r2SCAN+rVV10 gives cubic K2PtCl6(111) grown on monoclinic Ag2SiS3(10-1), lattice match 2 an interface separation energy of 0.243 J/m^2, a shortest interatomic distance across the interface of 2.78 Å and a dipole-induced potential shift at the interface of -0.467 eV.
r2SCAN+rVV10 gives half-Heusler TaRuSb(110) grown on cubic RbMnF3(110), lattice match 2 an interface separation energy of 1.40 J/m^2, a shortest interatomic distance across the interface of 2.03 Å and a dipole-induced potential shift at the interface of 0.554 eV.
r2SCAN+rVV10 gives tetragonal CdZnTe2(100) [zincblende (110)] grown on tetragonal CuInSe2(101) an interface separation energy of 0.564 J/m^2, a shortest interatomic distance across the interface of 2.65 Å and a dipole-induced potential shift at the interface of -0.258 eV.
r2SCAN+rVV10 predicts that hexagonal CaAgP(10-10) grown on cubic Ge(111) has an interface separation energy of 2.22 J/m^2, a shortest interatomic distance across the interface of 2.36 Å and a dipole-induced potential shift at the interface of -1.37 eV.
r2SCAN+rVV10 gives monoclinic Pd5B2(11-1) grown on cubic LaN(100) (remark: this method failed a lab check: work of separation) an interface separation energy of 1.87 J/m^2.
r2SCAN+rVV10 gives tetragonal Ta4N5(100) grown on fcc Au(110), lattice match 2 an interface separation energy of 2.17 J/m^2, a shortest interatomic distance across the interface of 2.64 Å and a contact potential difference (CPD) of -1.63 eV.
r2SCAN+rVV10 predicts that rock-salt MgO(100) grown on zinc-blende ZnTe(110) has an interface separation energy of 0.250 J/m^2, a shortest interatomic distance across the interface of 3.23 Å and a dipole-induced potential shift at the interface of -0.214 eV.
r2SCAN+rVV10 predicts that Pm-3m TaIr3(110) on P-4m2 AlGaAs2(100) [zincblende (110)] (remark: this method failed a lab check: work of separation) has an interface separation energy of 3.61 J/m^2.
r2SCAN+rVV10 gives monoclinic Gd3BiO3(20-1) grown on tetragonal BaTe2(101) an interface separation energy of 1.61 J/m^2, a shortest interatomic distance across the interface of 2.89 Å and a dipole-induced potential shift at the interface of 0.24 eV.
r2SCAN+rVV10 gives R-3m LaSb5O12(10-14) on R3m GeTe(11-20) an interface separation energy of 0.66 J/m^2, a shortest interatomic distance across the interface of 1.78 Å and a dipole-induced potential shift at the interface of -0.44 eV.
r2SCAN+rVV10 gives P63/mmc Mg(0001) on P4/mmm NbRu(110) an interface separation energy of 2.76 J/m^2, a shortest interatomic distance across the interface of 2.64 Å and a contact potential difference (CPD) of -0.687 eV.
r2SCAN+rVV10 gives I-42m Ag2BaGeS4(001) on Pm-3m BaSnO3(100) an interface separation energy of 0.810 J/m^2, a shortest interatomic distance across the interface of 2.33 Å and a dipole-induced potential shift at the interface of 1.31 eV.
r2SCAN+rVV10 gives fcc Ag(111) grown on rhombohedral LaAlO3(0001), lattice match 3 (remark: this method failed a lab check: work of separation) an interface separation energy of 0.561 J/m^2.
r2SCAN+rVV10 gives the interface between Cu(111) and Ta-terminated tungsten carbide-type TaN(10−12) a work of interfacial separation per unit area of 3.70 J/m^2, a min(W_sep, 2γ_metal) of 3.70 J/m^2, an equilibrium wetting angle θeq of 4 deg and an interfacial distance of 1.89 Å.
r2SCAN+rVV10 predicts that trigonal MgO2H2(0001) grown on rhombohedral KPrS2(0001) has an interface separation energy of 0.37 J/m^2, a shortest interatomic distance across the interface of 2.41 Å and a dipole-induced potential shift at the interface of -0.16 eV.
r2SCAN+rVV10 gives monoclinic MoO2(10-1) grown on rutile CoF2(101) (remark: this method failed a lab check: work of separation) an interface separation energy of 2.30 J/m^2.